First-principles data

We ran r2SCAN on trigonal CaPtRhO6 (P-31c) and found that its shear modulus is 47.0 GPa, its Young's modulus is 123 GPa, its Poisson ratio is 0.31, its density is 6.27 g/cm³, its hydrostatic bulk modulus is 96.5 GPa and its universal anisotropy index is 0.74. When monoclinic Rb3Bi2NpS6 (C2/m) is calculated with r2SCAN+rVV10, the nearest neighbours (Np–S) is 2.84 Å, the nearest neighbours (Bi–S) is 2.85 Å and the nearest neighbours (Rb–S) is 3.30 Å. When triclinic Gd3(BO3)S3 (P-1) is calculated with r2SCAN, the Curie Weiss temperature is -9.4 K. We ran r2SCAN on tetragonal Pd5InSe (P4/mmm) and found that its resistivity at 300 K (a) is 36 μΩ cm and its resistivity at 300 K (c) is 26 μΩ cm. We ran r2SCAN+rVV10 shifted to the HSE06 gap on orthorhombic Cs4Ag2BiSb (Amm2) and found that its calculated onset above band gap is 0.20 eV, its onset of direct absorption at 10 per μm is 2.13 eV, its direct absorption at 589 nm is 6.2 per μm and its efficiency of an ideal solar cell 0.5 μm thick by direct absorption is 24.1 %. When SrCa2As2 (P-3m1) is calculated with PBEsol, the volume is 29.7 Å³/atom. When monoclinic BiRuS (P2_1/c) is calculated with r2SCAN, the highest phonon frequency is 397 cm-1, the mean phonon frequency is 205 cm-1, the Debye temperature of the mean phonon frequency is 393 K, the widest phonon gap is 33 cm-1, the zero point energy is 38.1 meV/atom and the isochoric specific heat at 298 K is 0.199 J/(g K). When MOF-76 (C9H3DyO6) is calculated with r2SCAN+rVV10, the nearest neighbours (H–C) is 1.08 Å, the nearest neighbours (C–O) is 1.26 Å, the nearest neighbours (C–C) is 1.39 Å and the nearest neighbours (Dy–O) is 2.24 Å. We ran AMSET without the carriers' screening of phonons (r2SCAN's bands fitted to HSE06's, without spin-orbit coupling) on Zn3SeS2 (Cc) (temperature: 900, bands: hse06, carriers: holes, doping: 19) and found that its mobility of holes at 900 K by AMSET is 6 cm²/(V s), its mobility of holes at 900 K by AMSET along the second-best axis is 6 cm²/(V s), its share of polar phonons in the pure crystal's scattering of holes at 900 K is 93 %, its rate at which polar phonons scatter holes in the pure crystal at 900 K is 307.7 per ps, its mobility with 10¹⁹ holes per cm³ at 900 K by AMSET is 6 cm²/(V s) and its conductivity with 10¹⁹ holes per cm³ at 900 K by AMSET is 9 S/cm. We ran r2SCAN+U+rVV10 on monoclinic CrSiF6·4H2O (P2_1/c) and found that its rms displacement at 298 K (Si, a) is 0.123 Å, its rms displacement at 298 K (Si, b) is 0.102 Å, its rms displacement at 298 K (Si, c) is 0.106 Å, its rms displacement at 298 K (O, a) is 0.152 Å, its rms displacement at 298 K (O, b) is 0.125 Å and its rms displacement at 298 K (O, c) is 0.145 Å. We ran r2SCAN+rVV10 with HSE06 band edges on Se vacancy in La3CuSiSe7 (P63) (site 6c at 0.11 0.58 0.73) (remark: further charges may be stable) and found that its transition level above valence band (+2/0) is 0.80 eV and its transition level below conduction band (+2/0) is 1.48 eV. We ran r2SCAN on rhombohedral Ba3Al2(HPO3)6 (R-3) and found that its hole mass (in the ab plane) is 5.5 m_e and its hole mass (along c) is 5.7 m_e. We ran r2SCAN+D3(BJ)-ATM on Al_In^0 (next to 4 Sb) in triclinic In3Al3P2Sb4 (P1) (relative to the pure elements, supercell of 24 atoms) and found that its formation energy is -0.34 eV. We ran r2SCAN on orthorhombic Zr2SiN4 (Pmma) and found that its density is 5.33 g/cm³, its cohesive energy is 6.58 eV/atom and its states at Fermi level is 0.097 per eV per atom. We ran r2SCAN on Zr2TiZnN (P4/mmm) and found that its bulk modulus is 153 GPa. When tetragonal CrPd12Sb3 (P4/mmm) is calculated with r2SCAN, the calculated band gap with spin-orbit coupling is 0.00 eV. We ran r2SCAN+rVV10 with HSE06 band edges on Sb_Sn in orthorhombic Ag2SnTe2Se (Cmc2_1) (at the chemical potential limit most favorable to the defect) and found that its formation energy with Fermi level at valence band top (charge -1) is 0.77 eV. When trigonal Y3Ga5HfO14 (P321) is calculated with r2SCAN, the bulk modulus is 146 GPa. We ran r2SCAN+U on hexagonal Rb3U3Ge2O13 (P-62c) and found that its formation energy is -2.82 eV/atom. We ran r2SCAN on the tetragonal Sc5CN4(100) surface (I4/m) (10.7-Å-thick slab) and found that its work function is 3.77 eV. When trigonal RbPbTmBr6 (P312) is calculated with r2SCAN+rVV10 (remark: 4f levels left out), the energy above hull is 28 meV/atom, the density is 4.55 g/cm³ and the formation energy with spin-orbit coupling is -1.705 eV/atom. We ran HSE06 on BaNi2SbAs (I4mm) and found that its calculated band gap is 0.00 eV. When Yb2MgOsO6 (R-3) is calculated with HSE06, the calculated least direct gap is 0.89 eV. When cubic MgMo5S8 (F-43m) is calculated with MACE-MPA-0 (machine-learned potential), the bulk modulus is 132 GPa. When orthorhombic Y2Ir2Cd (Immm) is calculated with PET-OMat-S (machine-learned potential), the volume is 21.6 Å³/atom. When Yb3Cu4Ge4 (Immm) is calculated with r2SCAN, the states at the Fermi level is 1.28 per eV per atom. We ran r2SCAN on cubic perovskite rubidium magnesium trifluoride and found that its Frohlich coupling (hole) is 10 and its Frohlich coupling (electron) is 3.4. We ran MACE-MPA-0 (machine-learned potential) on orthorhombic NbRh5 (Cmmm) and found that its formation energy is -0.32 eV/atom. We ran r2SCAN on orthorhombic LaPdPt (Cmcm) and found that its nearest neighbours (Pd–Pt) is 2.82 Å and its nearest neighbours (La–Pd) is 2.85 Å. When tetragonal K2NpS4 (I4/mmm) is calculated with r2SCAN+rVV10, the magnetic moment is 0.00 μB/atom. We ran r2SCAN on the tetragonal YNi6Si6(101) surface (P-4b2) (terminated by a half layer of Y, with Ni3Si3 beneath) and found that its work function is 4.15 eV. We ran r2SCAN on weberite Na2NiCrF7 (remark: doubtful) and found that its hole mass (harmonic mean over directions) is 6.866 m_e.